Calculations on HfMg₂Ru₂ [I4/mmm] with r²SCAN yield a total magnetic moment of 0.00 μB/formula unit.
Calculations on Na3ScI2Br4 [C2/c] with r2SCAN+rVV10 yield a total magnetic moment of 0.00 μB/formula unit.
Calculations on Mg11Ga18S36 [P1] with r²SCAN yield a total magnetic moment of 0.00 μB/formula unit.
Calculations on Fe₂O₆Sr₃ [I4/mmm] with GGA-PBE (remark: other calculations of this phase find no net moment) yield a total magnetic moment of 8.01 μB/formula unit.
Calculations on Co2PdPtNi8 [C2/m] with r²SCAN (remark: another spin order may be lower) yield a total magnetic moment of 10.85 μB/formula unit.
With r2SCAN+U, we obtain for Fe₄Mo₃O₁₄ [P4₂/mcm] a total magnetic moment of 0.00 μB/formula unit.
With r²SCAN, we obtain for Sr3ScCoO6 [R-3c] a total magnetic moment of 0.00 μB/formula unit.
Calculations on K4NiCo2O6 [C2/m] with PBE+U yield a total magnetic moment of 0.00 μB/formula unit.